Task: estimate the r2SCAN+rVV10 result for monoclinic KLaSiS4 in P21, no. 4.
Answer: conventional cell volume (14 atoms) 355.5 Å³

Task: estimate the vdW-DF3-opt2 result for tetragonal LiTe2 in I4/mmm, no. 139.
Answer: unit cell volume (6 atoms) 157.0 Å³

Q: What does r2SCAN+rVV10 give for delafossite CuCrO2?
A: The cell volume (hexagonal axes, Z = 3) is 128.4 Å³ and the volume per atom is 10.70 Å³.

Q: What does r2SCAN meta-GGA give for tetragonal Mn4FeAu in P4/mmm, no. 123?
A: The volume of the conventional unit cell is 86.94 Å³ and the number of formula units Z is 1.

Task: estimate the r2SCAN meta-GGA result for TaNb11Si11B in Cm.
Answer: conventional cell volume 720.5 Å³ and number of atoms in the cell 48

Q: What does r2SCAN meta-GGA give for Y2MgBe2Si2O10 in P21/c?
A: The conventional cell volume (Z = 2) is 348.5 Å³.

Q: What does r2SCAN meta-GGA give for monoclinic CaNiRuB2 in C2/c, no. 15?
A: The conventional cell volume (20 atoms) is 268.0 Å³.

Q: What does r2SCAN meta-GGA give for monoclinic Bi2Hg3S2Cl8 in C2/m, no. 12?
A: The unit cell volume is 821.7 Å³ and the number of atoms in the cell is 30.

Task: estimate the r2SCAN meta-GGA result for Cu2InAlS2Se2 in P1.
Answer: cell volume 170.6 Å³ and number of formula units Z 1

Task: estimate the r2SCAN+rVV10 result for rhombohedral CaGeSe2 in R-3m, no. 166.
Answer: unit cell volume (hexagonal axes, Z = 3) 290.8 Å³ and volume per atom 24.23 Å³

Q: What does r2SCAN+rVV10 give for cubic LaRh3B in Pm-3m, no. 221?
A: The volume of the unit cell (5 atoms) is 76.40 Å³.

Q: What does GGA-PBE give for B2 CeMg?
A: The unit cell volume (2 atoms) is 57.36 Å³.